DFT results

## In2MgLa in #63
r2SCAN results
energy above the convex hull: 30 meV/atom
atomisation energy per atom: 3.12 eV atom⁻¹
electronic density of states at the Fermi level N(EF): 0.52 per eV per atom
bare electronic specific heat coefficient γ: 4.92 mJ/(mol K²)
D_calc: 6.04 g/cc

## AlMg4La5 in #123
r2SCAN results
energy above the convex hull: 17 meV/atom
atomisation energy per atom: 3.19 eV atom⁻¹
electronic density of states at the Fermi level N(EF): 0.79 per eV per atom
bare electronic specific heat coefficient γ: 18.6 mJ/(mol K²)
D_calc: 4.42 g/cc

## BiNi2LaAs in #129
PBEsol+DMFT results
Sommerfeld constant: 4.820 mJ/(mol K²)

## W7B3 glass
r2SCAN results
remark: a learned potential made the glass
density of states N(EF): 0.44 per eV per atom
band-structure Sommerfeld coefficient γ_band: 1.2 ×10⁻⁴ k_B/K per atom

## CoSn3
r2SCAN results
relative formation volume ΔVf/V_elements: -11.6 %
energy of formation ΔEf: -1.168 kJ/mol
energy above the convex hull of competing phases: 1.16 kJ/mol
Young's modulus (Y): 124 GPa
bulk modulus: 78 GPa
modulus of rigidity: 50 GPa

## Pd4PtRh in #12
PBEsol+DMFT results
Sommerfeld constant: 39.366 mJ/(mol K²)

## IrCoYB2 in #119
r2SCAN results
energy above the convex hull: 31 meV/atom
atomisation energy per atom: 6.32 eV atom⁻¹
electronic density of states at the Fermi level N(EF): 0.29 per eV per atom
bare electronic specific heat coefficient γ: 3.45 mJ/(mol K²)
D_calc: 9.26 g/cc
formation energy E_f calculated with spin–orbit coupling (SOC): -0.650 eV atom⁻¹

## TiSc in #51
PBEsol+DMFT results
Sommerfeld constant: 7.464 mJ/(mol K²)